Compound	Symmetry	Method	Result
Rh2AgSn	Fm-3m	DFT-r2SCAN	unit cell volume (Z = 4) 253.8 Å³
Mg3Cd2HgS6	P3m1	r²SCAN+rVV10	unit cell volume 286.4 Å³; number of formula units Z 1
Cu1 La1 Mg1 Zn1	F-43m, No. 216	SevenNet-l3i5 (machine-learned potential)	unit cell volume 341.6 Å³; number of formula units Z 4
CaAu2P4	I4/mmm	vdW-DF3-opt1	unit cell volume (Z = 2) 292.8 Å³
As2 Ga6 P1 Sb3	P3m1, No. 156	DFT-r2SCAN	unit cell volume (12 atoms) 303.9 Å³; volume per atom 25.33 Å³
As1 Ga1 N1 Sb1	Pmn21, No. 31	DFT-HSE06	unit cell volume (Z = 2) 156.5 Å³
In2AlAs3	Imm2	DFT-PBEsol	unit cell volume 315.3 Å³; number of atoms in the cell 12
Ag2 Au1 Na3 S3	Pnma, No. 62	r²SCANh	unit cell volume 862.2 Å³; number of formula units Z 4
cubic perovskite PbTiO3	-	DFT-PBEsol	unit cell volume (Z = 1) 60.10 Å³
Ni1 Si1 Ta1	F-43m, No. 216	TM	unit cell volume (12 atoms) 176.8 Å³
Ca1 Cd1 Rb4 Sn2	C2/m, No. 12	DFT-PBEsol	unit cell volume 701.4 Å³; number of formula units Z 2; volume per atom 43.84 Å³
Ba1 Cu5 S4	Cm, No. 8	DFT-r2SCAN	unit cell volume (Z = 2) 379.0 Å³